Calculated properties

| Formula | Space group | Theory | Result |
|---|---|---|---|
| BaNiAgP | P4/nmm, No. 129 | r2SCAN | avg. Bader vol. (Ba) 27.5 Å³; avg. Bader vol. (Ni) 12.1 Å³; avg. Bader vol. (Ag) 27.1 Å³; avg. Bader vol. (P) 22.0 Å³ |
| RhPd$_{8}$Zn$_{2}$ | C2/m, No. 12 | r2SCAN | avg. Bader vol. (Rh) 15.2 Å³; avg. Bader vol. (Pd) 15.3 Å³; avg. Bader vol. (Zn) 10.9 Å³ |
| Ta$_{2}$CuGa$_{3}$ | P6$_{3}$/mmc, No. 194 | r2SCAN | avg. Bader vol. (Ta) 16.6 Å³; avg. Bader vol. (Cu) 12.8 Å³; avg. Bader vol. (Ga) 13.9 Å³ |
| Ni$_{2}$CuZn | P4/mmm, No. 123 | r2SCAN | avg. Bader vol. (Ni) 11.5 Å³; avg. Bader vol. (Cu) 11.1 Å³; avg. Bader vol. (Zn) 10.7 Å³ |
| Sc$_{4}$HfGa$_{5}$ | P4/mmm, No. 123 | r2SCAN | avg. Bader vol. (Sc) 12.3 Å³; avg. Bader vol. (Hf) 16.6 Å³; avg. Bader vol. (Ga) 23.7 Å³ |
| SrPd$_{2}$S$_{4}$ | P2$_{1}$/m, No. 11 | r2SCAN | avg. Bader vol. (Sr) 19.5 Å³; avg. Bader vol. (Pd) 18.9 Å³; avg. Bader vol. (S) 22.9 Å³ |
| Pd$_{5}$In$_{2}$Sn | I4/mmm, No. 139 | r2SCAN | avg. Bader vol. (Pd) 17.2 Å³; avg. Bader vol. (In) 15.6 Å³; avg. Bader vol. (Sn) 17.1 Å³ |
| CuHgSBr | Pbam, No. 55 | r2SCAN | avg. Bader vol. (Cu) 15.1 Å³; avg. Bader vol. (Hg) 24.0 Å³; avg. Bader vol. (S) 23.1 Å³; avg. Bader vol. (Br) 32.5 Å³ |
| Ca3Co2Ge7 | Cmmm | r2SCAN | avg. Bader vol. (Ca) 13.2 Å³; avg. Bader vol. (Co) 15.0 Å³; avg. Bader vol. (Ge) 22.0 Å³ |
| Ti2Zn3 | I4/mmm | r2SCAN | avg. Bader vol. (Ti) 12.2 Å³; avg. Bader vol. (Zn) 17.0 Å³ |
| FeSeO$_{4}$ | Pnma, No. 62 | r²SCAN+U | avg. Bader vol. (Fe) 10.0 Å³; avg. Bader vol. (Se) 8.1 Å³; avg. Bader vol. (O) 14.8 Å³ |
| Pd$_{8}$Sb | I4/mmm, No. 139 | r2SCAN | avg. Bader vol. (Pd) 15.3 Å³; avg. Bader vol. (Sb) 16.3 Å³ |